DFT results

r2SCAN predicts that WIrCu [No. 129] (using the RuIrCu cell parameters) has a c-axis resistivity scaling figure of merit (ρ_0λ) of 15.18 10⁻¹⁶ Ω m².